Calculated properties

| Formula | Space group | System | experimental value | Functional | Remark | Result |
|---|---|---|---|---|---|---|
| Rb<sub>2</sub>HfI<sub>4</sub>Br<sub>2</sub> | I4/mmm, no. 139 | - | - | r2SCAN+rVV10 | - | energy separation between the two highest valence bands 0.16 eV |
| ordered Sc<sub>2</sub>Hf<sub>0.5</sub>Ti<sub>0.5</sub>Ir<sub>3</sub> | C2/m, no. 12 | (100) biaxial strain, ε = +1% | - | PBEsol | - | N(E) within ~0.4 eV of E<sub>F</sub> 0.476 states/eV per atom; strain energy per atom 3.211 meV per atom; average in-plane stress (tensile positive) 3.159 GPa |
| Bi<sub>4</sub>Si<sub>3</sub>O<sub>12</sub> | I-43d, no. 220 | - | static permittivity 13.7 (eulytite, single crystal, 298 K) | LDA | - | low-frequency dielectric constant 16 |
| Tl3In(AsO4)2 | C2/m | - | - | r2SCAN shifted to the HSE06 gap | - | absorption threshold for vertical transitions at α = 1 μm⁻¹ 3.76 eV; calculated onset energy in excess of the band gap E<sub>g</sub> 0.07 eV; absorption threshold for vertical transitions at α = 10 μm⁻¹ 4.04 eV; absorption coefficient at 589 nm from direct transitions 0.00 per μm; photovoltaic efficiency limit of a 0.5 μm film from direct optical transitions 0.4 % |
| SrMg<sub>2</sub>In | Cmcm, no. 63 | - | - | r²SCAN | - | spectral reflectance R(λ) at 450 nm 55 %; spectral reflectance R(λ) at 550 nm 58 %; spectral reflectance R(λ) at 633 nm 58 %; spectral reflectance R(λ) at 650 nm 59 % |
| KTlSe<sub>3</sub>(110) | Cmc2<sub>1</sub>, no. 36 | 12.0-Å-thick slab | - | HISS+SOC | - | calculated E<sub>gap</sub> 1.8 eV |
| Sc<sub>3</sub>Mo | Pnma, no. 62 | - | - | r²SCAN | - | bare intraband plasma frequency ħω_p 1.87 eV; smallest principal Drude plasma energy ħω_p 1.65 eV; lowest plasmon energy 10.10 eV; Q<sub>LSP</sub> (−ε′/ε″) at 633 nm 0.02; solar absorptance α<sub>s</sub> (opaque) 39 %; T<sub>lum</sub> (film thickness 10 nm) 16 % |
| B-Ta2O5 | C2/c | interstitial Au, in the growth that favours it most | - | r2SCAN with HSE06 band edges | further charges may be stable | formation energy ΔE<sub>f</sub> with the Fermi level at the center of the bandgap 3.01 eV |
| Ti<sub>8</sub>Sn<sub>2</sub>C<sub>3</sub>N<sub>3</sub> | P-3m1, no. 164 | - | - | r²SCAN | metallic, and in good metals electrons carry most of the heat | Pugh's ductility index (B/G) 1.47; speed of sound (longitudinal) 7.93 km s⁻¹; shear-wave speed c<sub>s</sub> 4.73 km s⁻¹; mean sound velocity v<sub>m</sub> 5.24 km s⁻¹; T<sub>Debye</sub> 679 K; κ<sub>L</sub>,min 1.8 W m-1 K-1 |
| C<sub>6</sub>H<sub>6</sub>N<sub>2</sub>O<sub>2</sub>S | P2<sub>1</sub>/c, no. 14 | - | - | r2SCAN+rVV10 | - | principal component of the electric field gradient at the sulfur site -21.8 ×10²¹ V/m²; S-site field-gradient asymmetry parameter 0.88; S NQCC (absolute value) 36.5 MHz; maximum sulfur nuclear quadrupole resonance (NQR) frequency 20.5 MHz |
| BaNbF6 | #2 | - | - | r²SCAN | - | electron occupation of the 5p subshell per barium atom 6.0; barium 5p band centre (filled states only, valence band top at zero) -13.31 eV; electron occupation of the 4d subshell per niobium atom 2.5; niobium 4d band centre (filled states only, valence band top at zero) -5.59 eV; electron occupation of the 2p subshell per fluorine atom 5.6; fluorine 2p band centre (filled states only, valence band top at zero) -6.44 eV |
| orthorhombic CaSO<sub>4</sub>(010)/orthorhombic ZrO<sub>2</sub>(100) stack | - | - | - | r2SCAN+rVV10 with HSE06 band edges | - | VBO (CaSO<sub>4</sub> relative to ZrO<sub>2</sub>) -0.517 eV; CBO (CaSO<sub>4</sub> relative to ZrO<sub>2</sub>) 2.20 eV |
| TaCuGa2 | P4/mmm | - | - | PBEsol | - | Debye temperature from elastic constants 371.5 K |
| Mg5CdS6 | C2/m | - | - | r²SCAN | - | energy separation between the two highest valence bands 0.41 eV |
| KNi<sub>3</sub>(PO<sub>4</sub>)(P<sub>2</sub>O<sub>7</sub>) | P2<sub>1</sub>/c, no. 14 | - | - | r2SCAN+U | - | Weiss temperature θ<sub>W</sub> 5.1 K |
| AgNb<sub>3</sub>O<sub>8</sub> | P2<sub>1</sub>/c, no. 14 | - | - | HSE06 | - | calculated E<sub>gap</sub> 3.2 eV |
| m-ZrO<sub>2</sub> | - | vacancy-Cl pair (Va<sub>O</sub>–Cl<sub>O</sub>) | - | HSE06 | - | metastable (4+/3+) transition level above the valence band 0.00 eV; metastable (4+/3+) transition level below the conduction band 5.21 eV |
| U<sub>3</sub>Fe<sub>2</sub>Si<sub>7</sub> | Cmmm, no. 65 | - | - | r²SCAN | - | principal component of the electric field gradient at the iron site -2.35 ×10²¹ V/m²; Fe-site field-gradient asymmetry parameter 0.28 |
| Mg3HfPd4Cd2 | C2/m | (100) surface, sites: 2 | - | the study of adsorption in the RPA (on RPBE's orbitals and structures) | - | E(top) − E(best other site) for H in the RPA 0.40 eV |
| C<sub>4</sub>H<sub>4</sub>BrN<sub>2</sub>NaO<sub>3</sub> | C2/c, no. 15 | F substitutional on O (F<sub>O</sub>), 8f site at (0.15, 0.36, 0.86) | - | DD-RSH-CAM | - | (+/0) donor level above the valence band 3.02 eV; donor ionization energy (+/0) 3.75 eV; acceptor ionization energy (0/−) 3.30 eV; (0/−) acceptor level below the conduction band 3.48 eV |
| AlSiSe | R-3m, no. 166 | - | - | r2SCAN+rVV10 | - | heat of formation -0.6 eV per atom |
| HgZnTe2 | Pmn21 | electrons | - | r2SCAN + SOC | The undoped crystal's own electrons and holes change the coefficient by 10 μV/K or more up to 10¹⁸ per cm³ at 900 K, and the second set's often at heavier doping and lower temperature too. Those values hang on the gap, and on giving electrons and holes the same relaxation time. r2SCAN usually makes a gap too narrow. HSE06 gives these bands a gap of 0.72 eV | peak relaxation-time-normalized power factor at 600 K with S at least 100 μV K⁻¹ in absolute value 2.2 ×10¹⁰ W/(m K² s); peak relaxation-time-normalized power factor at 900 K with S at least 100 μV K⁻¹ in absolute value 4.6 ×10¹⁰ W/(m K² s) |
| ZnIn<sub>2</sub>SnO<sub>6</sub> | R3, no. 146 | - | - | r2SCAN+rVV10 | - | volume per atom 12 Å³/atom |
| Sn<sub>2</sub>(SO<sub>4</sub>)<sub>3</sub> | R-3, no. 148 | - | - | r²SCAN | - | electron occupation of the 5s subshell per tin atom 1.2; tin 5s band centre (filled states only, valence band top at zero) -4.38 eV; electron occupation of the 5p subshell per tin atom 0.9; tin 5p band centre (filled states only, valence band top at zero) -6.31 eV; electron occupation of the 3p subshell per sulfur atom 1.2; sulfur 3p band centre (filled states only, valence band top at zero) -6.91 eV |
| TiTa8 | I4/mmm | - | - | r²SCAN | - | Ti-site μ<sub>spin</sub> magnitude (incl. SOC) 0.55 μ_B |
| BaSc<sub>2</sub>P<sub>2</sub> | P-3m1, no. 164 | - | - | r2SCAN+rVV10 | - | magnetic moment per atom 0.0 μB/atom |
| ZrNb<sub>4</sub>Ru<sub>5</sub> | P4/mmm, no. 123 | - | - | r²SCAN | - | J<sub>s</sub> 0.13 T; spin polarization P at the Fermi energy 41 % |
| In<sub>3</sub>Sn<sub>3</sub>Sb<sub>2</sub> | P-4m2, no. 115 | - | - | r²SCAN | - | crystallographic density D<sub>x</sub> 5.54 g/cm^3; cohesive energy of the solid 2.83 eV per atom; density of states at the Fermi level 0.17 per eV per atom |
| BaMgF6 | C2/m | - | - | r²SCAN | - | shortest Mg–F bond length 1.90 Å; closest F–F contact distance 1.97 Å; shortest Ba–F bond length 2.61 Å |
| In<sub>4</sub>Al<sub>2</sub>As<sub>3</sub>Sb<sub>3</sub> | P3m1, no. 156 | - | - | HSE06 | doubtful: it includes the strain energy of another functional's geometry | heat of formation -0.3 eV per atom |
| MgPd<sub>6</sub>In | P-6m2, no. 187 | - | - | r²SCAN | - | product of resistivity and electron mean free path along the least favourable axis 12.1 ×10⁻¹⁶ Ω m² |
| Y<sub>2</sub>Ni<sub>3</sub>RuAs<sub>4</sub> | P-4m2, no. 115 | - | - | r²SCAN | metallic, and in good metals electrons carry most of the heat | Pugh's ductility index (B/G) 2.72; speed of sound (longitudinal) 5.23 km s⁻¹; shear-wave speed c<sub>s</sub> 2.60 km s⁻¹; mean sound velocity v<sub>m</sub> 2.91 km s⁻¹; T<sub>Debye</sub> 342 K; κ<sub>L</sub>,min 0.90 W m-1 K-1 |